First-principles data

Crystal & Symmetry & Functional & Energy of the lowest non-altermagnetic order relative to the lowest altermagnetic order [meV per magnetic atom] \\
\hline
Br$_{3}$Mo & R-3c & r2SCAN+U+rVV10 & -14.3 \\